{"compound": "Cu1 F6 In1", "space_group": "R-3, rhombohedral", "system": "300 K", "method": "r2SCAN", "phonon frequency below which 50% of the heat is carried for a grain size of 100 nm [cm^-1]": 64, "phonon frequency below which 90% of the heat is carried for a grain size of 100 nm [cm^-1]": 168}
{"compound": "Ga1 Mo1 O4", "space_group": "I41md, tetragonal", "system": "600 K", "method": "r²SCAN+U", "phonon frequency below which 50% of the heat is carried for a grain size of 100 nm [cm^-1]": 105, "phonon frequency below which 90% of the heat is carried for a grain size of 100 nm [cm^-1]": 289}
{"compound": "F6 Ir1 Ru1", "space_group": "R-3, rhombohedral", "system": "300 K", "method": "r2SCAN", "phonon frequency below which 50% of the heat is carried for a grain size of 100 nm [cm^-1]": 80, "phonon frequency below which 90% of the heat is carried for a grain size of 100 nm [cm^-1]": 182}
{"compound": "Ag1 Bi1 S4 Zr1", "space_group": "Imma, orthorhombic", "system": "300 K", "method": "r2SCAN", "phonon frequency below which 50% of the heat is carried for a grain size of 100 nm [cm^-1]": 35, "phonon frequency below which 90% of the heat is carried for a grain size of 100 nm [cm^-1]": 163}
{"compound": "wurtzite BeTe", "space_group": "P63mc, hexagonal", "system": "600 K", "method": "r2SCAN", "phonon frequency below which 50% of the heat is carried for a grain size of 100 nm [cm^-1]": 98, "phonon frequency below which 90% of the heat is carried for a grain size of 100 nm [cm^-1]": 131}
{"compound": "Cr5 Cs1 Se8", "space_group": "C2/m, monoclinic", "system": "300 K", "method": "r2SCAN", "phonon frequency below which 50% of the heat is carried for a grain size of 100 nm [cm^-1]": 70, "phonon frequency below which 90% of the heat is carried for a grain size of 100 nm [cm^-1]": 131}
{"compound": "Bi2 Ni4 Sb2 Zr3", "space_group": "I-42m, tetragonal", "system": "600 K", "method": "r2SCAN", "phonon frequency below which 50% of the heat is carried for a grain size of 100 nm [cm^-1]": 56, "phonon frequency below which 90% of the heat is carried for a grain size of 100 nm [cm^-1]": 138}
{"compound": "N2 O3 Zr3", "space_group": "Cm, monoclinic", "system": "600 K", "method": "r2SCAN", "phonon frequency below which 50% of the heat is carried for a grain size of 100 nm [cm^-1]": 89, "phonon frequency below which 90% of the heat is carried for a grain size of 100 nm [cm^-1]": 259}
{"compound": "O4 Sn1 Sr2", "space_group": "P42/ncm, tetragonal", "system": "300 K", "method": "r2SCAN", "phonon frequency below which 50% of the heat is carried for a grain size of 100 nm [cm^-1]": 90, "phonon frequency below which 90% of the heat is carried for a grain size of 100 nm [cm^-1]": 386}
{"compound": "NaTiF4", "space_group": "Pbcn", "system": "at 300 K", "method": "r²SCAN+U", "phonon frequency below which 50% of the heat is carried for a grain size of 100 nm [cm^-1]": 70, "phonon frequency below which 90% of the heat is carried for a grain size of 100 nm [cm^-1]": 368}
{"compound": "BaC2O2N2", "space_group": "R-3c", "system": "at 600 K", "method": "r2SCAN", "phonon frequency below which 50% of the heat is carried for a grain size of 100 nm [cm^-1]": 44, "phonon frequency below which 90% of the heat is carried for a grain size of 100 nm [cm^-1]": 119}
{"compound": "orthorhombic LaFeO3", "system": "300 K", "method": "r²SCAN+U", "phonon frequency below which 50% of the heat is carried for a grain size of 100 nm [cm^-1]": 70, "phonon frequency below which 90% of the heat is carried for a grain size of 100 nm [cm^-1]": 327}
{"compound": "Ba2Ca2Cu3HgO8", "space_group": "P4/mmm", "system": "at 300 K", "method": "r2SCAN", "phonon frequency below which 50% of the heat is carried for a grain size of 100 nm [cm^-1]": 136, "phonon frequency below which 90% of the heat is carried for a grain size of 100 nm [cm^-1]": 368}
{"compound": "Cd2 Ge1 P4 Sn1", "space_group": "I-4, tetragonal", "system": "600 K", "method": "r2SCAN", "phonon frequency below which 50% of the heat is carried for a grain size of 100 nm [cm^-1]": 49, "phonon frequency below which 90% of the heat is carried for a grain size of 100 nm [cm^-1]": 112}
{"compound": "Sr3AlHO4", "space_group": "I4/mcm", "system": "at 300 K", "method": "r2SCAN", "phonon frequency below which 50% of the heat is carried for a grain size of 100 nm [cm^-1]": 115, "phonon frequency below which 90% of the heat is carried for a grain size of 100 nm [cm^-1]": 414}
{"compound": "Cu2 Mg1 S1 Si1 Te3", "space_group": "Cm, monoclinic", "system": "300 K", "method": "r²SCAN+rVV10", "phonon frequency below which 50% of the heat is carried for a grain size of 100 nm [cm^-1]": 42, "phonon frequency below which 90% of the heat is carried for a grain size of 100 nm [cm^-1]": 90}
{"compound": "As2 Ba1 Ge1 O8", "space_group": "C2/m, monoclinic", "system": "600 K", "method": "r2SCAN", "phonon frequency below which 50% of the heat is carried for a grain size of 100 nm [cm^-1]": 105, "phonon frequency below which 90% of the heat is carried for a grain size of 100 nm [cm^-1]": 462}
{"compound": "Ge3P4", "space_group": "P-43m", "system": "at 600 K", "method": "r2SCAN", "phonon frequency below which 50% of the heat is carried for a grain size of 100 nm [cm^-1]": 90, "phonon frequency below which 90% of the heat is carried for a grain size of 100 nm [cm^-1]": 148}
{"compound": "Mg1 N5 O2 P3 Sr1", "space_group": "P21/c, monoclinic", "system": "300 K", "method": "r2SCAN", "phonon frequency below which 50% of the heat is carried for a grain size of 100 nm [cm^-1]": 76, "phonon frequency below which 90% of the heat is carried for a grain size of 100 nm [cm^-1]": 365}
{"compound": "LaYS3", "space_group": "Pnma", "system": "at 300 K", "method": "r²SCAN+rVV10", "phonon frequency below which 50% of the heat is carried for a grain size of 100 nm [cm^-1]": 56, "phonon frequency below which 90% of the heat is carried for a grain size of 100 nm [cm^-1]": 182}
{"compound": "hexagonal ZnIn2S4", "space_group": "P-3m1", "system": "at 300 K", "method": "r²SCAN+rVV10", "phonon frequency below which 50% of the heat is carried for a grain size of 100 nm [cm^-1]": 60, "phonon frequency below which 90% of the heat is carried for a grain size of 100 nm [cm^-1]": 93}
{"compound": "Bi4 Sn1 Te7", "space_group": "P-3m1, trigonal", "system": "300 K", "method": "r²SCAN+rVV10", "phonon frequency below which 50% of the heat is carried for a grain size of 100 nm [cm^-1]": 31, "phonon frequency below which 90% of the heat is carried for a grain size of 100 nm [cm^-1]": 96}
{"compound": "Mn1 O5 P1 V1", "space_group": "P-1, triclinic", "system": "600 K", "method": "r²SCAN+U", "phonon frequency below which 50% of the heat is carried for a grain size of 100 nm [cm^-1]": 86, "phonon frequency below which 90% of the heat is carried for a grain size of 100 nm [cm^-1]": 268}
{"compound": "O5 Pr2 Ti1", "space_group": "Pnma, orthorhombic", "system": "300 K", "method": "r2SCAN", "phonon frequency below which 50% of the heat is carried for a grain size of 100 nm [cm^-1]": 74, "phonon frequency below which 90% of the heat is carried for a grain size of 100 nm [cm^-1]": 263}